Calculated properties

BaAgSn3 (space group I4mm, no. 107), lattice fixed to that of BaCuSn3
functional: HSE06
remark: without LO-TO splitting
highest phonon wavenumber at q = 0 (without LO–TO splitting): 187 cm^-1

CuPtF6 (space group R-3), -2% uniaxial strain along [0001]
functional: PBEsol
lowest zone-centre optic mode frequency (negative when imaginary): 123.6 cm^-1

amorphous Ge63Nb29Ti8 oxide
functional: r2SCAN+rVV10
remark: a learned potential made the glass; the cells have voids
site-averaged Ge Born charge: 3.68 e
site-averaged Nb Born charge: 5.41 e
site-averaged O Born charge: -1.97 e
site-averaged Ti Born charge: 4.25 e

C6H2PO2F5 (space group P21), S on F's site, site 2a at 0.22 0.74 0.64, in the growth that favours it most
functional: r2SCAN+rVV10 with HSE06 band edges
midgap formation energy: 0.29 eV

ZrV6P4 (space group P-6m2, no. 187)
functional: r²SCAN
absorption cross section per particle volume (C_abs/V) for a small sphere immersed in water, 400 to 700 nm: 13 μm²/μm³
absorption cross section per particle volume (C_abs/V) for a small sphere immersed in water, 700 to 1350 nm: 4.3 μm²/μm³

Mn2CoAl3 (space group P4/mmm, no. 123)
functional: r²SCAN
logarithmic derivative of the magnetic moment with respect to volume: 2.02
inverse volume compressibility: 100 GPa

HfCo4Rh (space group F-43m, no. 216)
functional: r2SCAN with spin–orbit coupling
m_orb(Hf) for M ∥ a: -0.021 μB
m_orb(Co) for M ∥ a: 0.080 μB
m_orb(Rh) for M ∥ a: 0.051 μB

Cu2BS3 (space group Cmc21, no. 36)
functional: r²SCAN
R(450 nm): 15 %
R(550 nm): 13 %
R(633 nm): 7 %
R(650 nm): 6 %

La2GeBr2 (space group P-3m1)
functional: HSE06
calculated monolayer band gap: 0.77 eV

CsTl2LaCl6 (space group R3, no. 146)
functional: r2SCAN+rVV10
conduction-band effective mass parallel to the ab plane: 31 m_e
effective electron mass in the c direction: 31 m_e

Bi2Mg8Te5 (space group P3m1, no. 156)
functional: HSE06
calculated electronic band gap: 0.86 eV

AgCuAl2O4 (space group P-6m2, no. 187), conduction electrons
functional: r2SCAN with spin–orbit coupling
remark: The undoped crystal's own electrons and holes change the coefficient by 10 μV/K or more up to 10¹⁸ per cm³ at 900 K, and the second set's often at heavier doping and lower temperature too. Those values hang on the gap, and on giving electrons and holes the same relaxation time. r2SCAN usually makes a gap too narrow. HSE06 gives these bands a gap of 2.34 eV
absolute Seebeck coefficient S(T = 900 K) at doping level N = 1e+18 cm⁻³: -597 uV/K
absolute Seebeck coefficient S(T = 900 K) at doping level N = 1e+19 cm⁻³: -433 uV/K
absolute Seebeck coefficient S(T = 900 K) at doping level N = 1e+20 cm⁻³: -240 uV/K
absolute Seebeck coefficient S(T = 900 K) at doping level N = 1e+21 cm⁻³: -73 uV/K

C7H5O2I (space group P21)
functional: HSE06
calculated electronic band gap: 3.00 eV

Hf2Ti2Te5SSe2 (space group P1, no. 1)
functional: LDA
remark: doubtful: it includes the strain energy of another functional's geometry
ΔE_mix vs. Cm HfTiS3Se and Cm HfTiTe3Se: 15.69 meV per atom

TlCdPaBr6 (space group P-31c)
functional: r2SCAN+rVV10
cell volume per atom: 35.5 Å³ per atom

ZnScAlO4 (space group Imma, no. 74)
functional: HSE06
calculated electronic band gap: 5.20 eV

Mn3Cr2Ti(PO4)6 (space group P1)
functional: r2SCAN+U
principal EFG component V_zz at the Ti site: 0.99 ×10²¹ V/m²
electric field gradient asymmetry η at the titanium nucleus: 0.56
magnitude of C_Q(Ti): 5.93 MHz
frequency of the uppermost Ti NQR line: 1.23 MHz

manganese phosphorus triselenide (space group R-3, no. 148)
functional: PBEsol
cell volume per atom: 22.8 Å³ per atom

BaIn2Al (space group Cmcm, no. 63)
functional: r²SCAN
average Ba Bader charge: 1.18 e
average In Bader charge: -0.62 e
average Al Bader charge: 0.06 e

ZrNi9Sn2 (space group P4/mmm, no. 123)
functional: r²SCAN
CIELAB lightness L*: 81
CIELAB red-green coordinate a*: 1
colour coordinate b*: 9
chroma (C*_ab): 9

double perovskite tricalcium tungstate, (0 1 0) slab, terminated by O over O and CaO
functional: r²SCAN
occupied surface-state level above the bulk VBM: 0.55 eV
mean in-plane tensile surface stress: -0.2 N/m

V5W6Mo (space group Immm, no. 71)
functional: r²SCAN
V-3d N(E_F) per eV per V atom: 0.58
W-5d N(E_F) per eV per W atom: 0.39
Mo-4d N(E_F) per eV per Mo atom: 0.27

IrTe2 contact to ML TiS3
functional: r2SCAN+rVV10
sheet-to-surface distance: 3.26 Å
WF of the contact: 5.16 eV

La2RhPt3Al4 (space group P-4m2)
functional: r²SCAN
remark: metallic, and in good metals electrons carry most of the heat
B/G: 3.69
longitudinal speed of sound: 4.31 km s⁻¹
shear-wave speed c_s: 1.92 km s⁻¹
mean sound velocity v_m: 2.17 km s⁻¹
T_D: 241 K
theoretical minimum κ_L: 0.63 W/m·K

AgBi2SbO6 (space group R3, no. 146)
functional: r²SCAN
highest polar LO phonon frequency: 625 cm^-1

Y3Bi2Se (space group P-3m1, no. 164)
functional: r2SCAN+rVV10
heat of formation: -1.42 eV/atom

LaPdSb (space group P63mc, no. 186)
functional: r2SCAN+rVV10
incompressibility: 86 GPa

CaPd5P (space group P4/mmm, no. 123)
functional: r²SCAN
free-carrier plasma energy without interband screening: 3.92 eV
minimum principal-axis bare plasma energy ħω_p,min: 3.76 eV
lowest bulk plasmon energy: 6.16 eV
interband transition threshold: 0.33 eV
solar absorptance α_s (opaque): 45 %
VLT (10 nm film): 23 %

A15 Mo3Ge (space group Pm-3n), dilute Ga solute
functional: r²SCAN
remark: it replaces Ge; with a chemical potential of -0.62 eV for the replaced atom
enthalpy of dissolution of the solute from its elemental form: -0.84 eV

Hf3TcRu2 (space group P4/mmm)
functional: r²SCAN
interband ε_2 averaged over 800–2500 nm: 12

Na2SrMg(PO4)2 (space group C2/c, no. 15)
functional: r²SCAN
principal EFG component V_zz at the Na site: -0.69 ×10²¹ V/m²
electric field gradient asymmetry η at the sodium nucleus: 0.28
magnitude of C_Q(Na): 1.73 MHz
frequency of the uppermost Na NQR line: 0.878 MHz
principal EFG component V_zz at the Sr site: -3.69 ×10²¹ V/m²
electric field gradient asymmetry η at the strontium nucleus: 0.74

monoclinic hafnia, v_{Hf}–F_{O} center
functional: PBE0
remark: the host may rearrange around F_O–v_Hf(-1)
transition level (-/3-) above E_v: 2.20 eV